Computed values

According to PBEsol, InGeO3 (space group P-31m) has a unit-cell volume (Z = 2) of 146.4 Å³.
According to r²SCAN+D3(BJ), Ag6N2O6SeS (space group R3) has a unit-cell volume (hexagonal axes) of 680.4 Å³ and a number of formula units Z of 3.
At the PET-OMAD-S (machine-learned potential) level, M-YTaO4 (space group C2/c) shows a unit-cell volume (Z = 4) of 289.8 Å³.
At the PBEsol level, Li2Cu2SeTe (space group P-6m2) shows a unit-cell volume of 107.6 Å³ and a number of atoms in the cell of 6.
According to r2SCAN, Pa3Ir (space group I-42m) has a unit-cell volume (32 atoms) of 737.0 Å³.
According to r2SCAN, CaNi6Zn6 (space group Immm) has a unit-cell volume (Z = 2) of 342.9 Å³ and a volume per atom of 13.19 Å³.
According to PBEsol, Zn2SmNd (space group Fm-3m) has a unit-cell volume of 376.6 Å³, a number of formula units Z of 4 and a volume per atom of 23.54 Å³.
According to r2SCAN, Sc3AgS (space group Pnma) has a unit-cell volume of 417.0 Å³ and a number of atoms in the cell of 20.
According to CHGNet 0.3.0 (machine-learned potential), SrSnNbTiO6 (space group F-43m) has a unit-cell volume of 520.5 Å³ and a number of atoms in the cell of 40.
According to RPBE, zinc monoxide (space group F-43m) has a unit-cell volume (8 atoms) of 102.2 Å³ and a volume per atom of 12.77 Å³.
According to r2SCAN, digallium monoxide (space group P-1) has a unit-cell volume (48 atoms) of 762.7 Å³ and a volume per atom of 15.89 Å³.
According to PBEsol, yuanjiangite (AuSn) has a unit-cell volume of 90.18 Å³ and a number of atoms in the cell of 4.
At the LDA level, Ga5P3Sb2 (space group R3m) shows a unit-cell volume (hexagonal axes) of 684.7 Å³ and a number of atoms in the cell of 30.
At the r2SCAN level, BaSrMg4As4 (space group C2/m) shows a unit-cell volume of 520.6 Å³ and a number of formula units Z of 2.
According to SevenNet-l3i5 (machine-learned potential), h-MgO (space group P63/mmc) has a unit-cell volume of 45.51 Å³, a number of formula units Z of 2 and a volume per atom of 11.38 Å³.
According to r²SCAN-L, B4N3P (space group Cm) has a unit-cell volume (Z = 2) of 117.1 Å³.
According to r2SCAN, Pd3Si (space group Pnma) has a unit-cell volume (Z = 4) of 232.2 Å³.
At the HSE06+D3(BJ) level, C8H4As2 (space group P21/c) shows a unit-cell volume of 402.7 Å³ and a number of atoms in the cell of 28.
According to r2SCAN, Hf3Se2 (space group I4/mmm) has a unit-cell volume (10 atoms) of 219.0 Å³.
At the r²SCAN+rVV10 level, C14H16N6NiO4S2 (space group P-1) shows a unit-cell volume (43 atoms) of 439.5 Å³.
According to r²SCAN+U, V3O5 (space group P2/c) has a unit-cell volume of 329.6 Å³ and a number of atoms in the cell of 32.
At the PET-OMAD-S (machine-learned potential) level, molybdenum diphosphide (space group Cmc21) shows a unit-cell volume (Z = 4) of 172.2 Å³ and a volume per atom of 14.35 Å³.
According to HSE06, Ta2InC (space group P63/mmc) has a unit-cell volume of 123.5 Å³, a number of atoms in the cell of 8 and a volume per atom of 15.44 Å³.
According to sX-LDA, cubic trisilicon tetranitride has a unit-cell volume of 444.2 Å³ and a number of formula units Z of 8.
According to r2SCAN, Ti5Hg (space group Pmmn) has a unit-cell volume (12 atoms) of 212.3 Å³ and a volume per atom of 17.69 Å³.
At the r2SCAN level, Ca7Hg3N2 (space group Cmmm) shows a unit-cell volume of 572.2 Å³, a number of formula units Z of 2 and a volume per atom of 23.84 Å³.
At the LDA level, Mg5Ni (space group P4/mmm) shows a unit-cell volume (Z = 1) of 111.6 Å³.
At the PBEsol level, Rb3AuI2 (space group I4/mmm) shows a unit-cell volume (Z = 2) of 555.9 Å³.
At the optB88-vdW level, dibarium stannate (space group Fddd) shows a unit-cell volume of 1133 Å³, a number of formula units Z of 8 and a volume per atom of 20.23 Å³.
According to rVV10, carbon diselenide (space group Cmce) has a unit-cell volume of 333.3 Å³ and a number of atoms in the cell of 12.
According to PBEsol, Pd2NiIn (space group Fm-3m) has a unit-cell volume of 235.4 Å³ and a number of atoms in the cell of 16.
According to r²SCAN+U, SrCr2(P2O7)2 (space group P-1) has a unit-cell volume of 250.5 Å³ and a number of formula units Z of 1.